Calculated properties

compound; space group; functional; remark; result
ZnGa4; P4/mmm; r2SCAN; -; "reflectivity at 450 nm 82 %; reflectivity at 550 nm 84 %; reflectivity at 633 nm 84 %; reflectivity at 650 nm 84 %"
Ni2SiO4; Pnma; r²SCAN+U; -; total magnetic moment per atom 0.00 Bohr magnetons per atom
amorphous AlHfZrOx (Al:Hf:Zr = 35:35:30); -; r²SCAN+rVV10; a learned potential made the glass; "constant-volume specific heat (harmonic approximation, 100 K) 0.146 J/(g K); constant-volume specific heat (harmonic approximation, 150 K) 0.231 J/(g K); constant-volume specific heat (harmonic approximation, 200 K) 0.301 J/(g K); constant-volume specific heat (harmonic approximation, 250 K) 0.355 J/(g K); constant-volume specific heat (harmonic approximation, 300 K) 0.396 J/(g K); constant-volume specific heat (harmonic approximation, 400 K) 0.449 J/(g K)"
CuLaO3; Ama2; r2SCAN; -; formation enthalpy -2.24 eV per atom
BaAg2AlSn; Imm2; r²SCAN+SOC; -; formation enthalpy -0.33 eV per atom
YLa2B6; R-3m; r2SCAN; -; "average DOS within approximately ±0.4 eV of the Fermi level 0.444 states/eV per atom; polycrystalline shear modulus in the Voigt-Reuss-Hill approximation 77.70 GPa; Young's modulus E in the Hill approximation 193.6 GPa; Γ-point frequency of the computational cell's topmost phonon branch 681.8 cm-1; mixing enthalpy with respect to P6/mmm YB2 and P6/mmm LaB2 48.51 meV per atom; νH 0.246"
Co2ZrSc; P4/mmm; r2SCAN; -; "absorptive part of the interband relative permittivity at 3 eV 19; absorptive part of the interband relative permittivity at 5 eV 10"
Bi2Sc3; P4/m; r²SCAN+rVV10; -; "Drude plasma frequency 1.56 eV; root-mean-square Fermi velocity 1.81 ×10⁵ m/s; electrical resistivity times electron MFP 42.2 ×10⁻¹⁶ Ω m²; minimum plasma energy ħω_p 1.24 eV; plasma frequency along the direction where it is highest 2.05 eV; ρ0λ along the best axis 25.8 ×10⁻¹⁶ Ω m²"
ZnLi2Ge; F-43m; LDA; -; formation enthalpy -0.38 eV per atom
CsY3F10; Fm-3m; r²SCAN+rVV10; -; "elastic shear modulus 48 GPa; elastic modulus 124 GPa"
Zn2PbK2Se4; C2/m; r²SCAN+rVV10; -; "centre of gravity of the occupied Zn 3d states with respect to the top of the valence band -7.08 eV; number of electrons in occupied 4p states per Se atom 5.1; centre of gravity of the occupied Se 4p states with respect to the top of the valence band -2.43 eV"
NdAlO3(11-20) on SrTiO3(110), fit 2; -; r²SCAN+rVV10; -; "W_sep 3.29 J/m^2; shortest interatomic distance across the interface 1.90 Å; interfacial dipole energy 0.392 eV"